DFT results

r2SCAN+rVV10 predicts that amorphous C52Si36H12 at 2.365 g/cm³ (remark: a learned potential made the glass) has a harmonic lattice specific heat C$_V$ at 500 K of 1.12 kJ/(kg K) and a harmonic lattice specific heat C$_V$ at 600 K of 1.20 kJ/(kg K). r2SCAN+rVV10 gives amorphous Y72Al15Hf13 oxide (remark: a learned potential made the glass) a harmonic lattice specific heat C$_V$ at 500 K of 0.498 kJ/(kg K) and a harmonic lattice specific heat C$_V$ at 600 K of 0.513 kJ/(kg K). r2SCAN+rVV10 predicts that melt-quenched amorphous Pb$_{0.42}$Ge$_{0.25}$Bi$_{0.21}$Nb$_{0.12}$O$_{1.535}$ (remark: a learned potential made the glass) has a harmonic lattice specific heat C$_V$ at 100 K of 0.151 kJ/(kg K), a harmonic lattice specific heat C$_V$ at 150 K of 0.198 kJ/(kg K), a harmonic lattice specific heat C$_V$ at 200 K of 0.232 kJ/(kg K), a harmonic lattice specific heat C$_V$ at 250 K of 0.256 kJ/(kg K), a harmonic lattice specific heat C$_V$ at 300 K of 0.275 kJ/(kg K) and a harmonic lattice specific heat C$_V$ at 400 K of 0.298 kJ/(kg K). r2SCAN+rVV10 predicts that melt-quenched amorphous (Al2O3)0.565(MgO)0.387(La2O3)0.048 (remark: a learned potential made the glass) has a harmonic lattice specific heat C$_V$ at 500 K of 0.914 kJ/(kg K) and a harmonic lattice specific heat C$_V$ at 600 K of 0.958 kJ/(kg K). r2SCAN+rVV10 predicts that melt-quenched amorphous C$_{0.58}$Si$_{0.42}$ (density 2.608 g/cm³) (remark: a learned potential made the glass) has a harmonic lattice specific heat C$_V$ at 500 K of 1.05 kJ/(kg K) and a harmonic lattice specific heat C$_V$ at 600 K of 1.12 kJ/(kg K). r2SCAN+rVV10 gives melt-quenched amorphous Si$_{0.61}$Ba$_{0.26}$La$_{0.13}$O$_x$N$_y$ (N/(N+O) = 0.13) (remark: a learned potential made the glass) a harmonic lattice specific heat C$_V$ at 100 K of 0.203 kJ/(kg K), a harmonic lattice specific heat C$_V$ at 150 K of 0.287 kJ/(kg K), a harmonic lattice specific heat C$_V$ at 200 K of 0.354 kJ/(kg K), a harmonic lattice specific heat C$_V$ at 250 K of 0.409 kJ/(kg K), a harmonic lattice specific heat C$_V$ at 300 K of 0.453 kJ/(kg K) and a harmonic lattice specific heat C$_V$ at 400 K of 0.518 kJ/(kg K). r2SCAN+rVV10 gives melt-quenched amorphous Ge$_{33}$S$_{18}$Te$_{49}$ (remark: a learned potential made the glass) a harmonic lattice specific heat C$_V$ at 500 K of 0.265 kJ/(kg K) and a harmonic lattice specific heat C$_V$ at 600 K of 0.267 kJ/(kg K). DFT-r2SCAN predicts that amorphous Ni67Si33 (remark: a learned potential made the glass) has a harmonic lattice specific heat C$_V$ at 500 K of 0.491 kJ/(kg K) and a harmonic lattice specific heat C$_V$ at 600 K of 0.497 kJ/(kg K).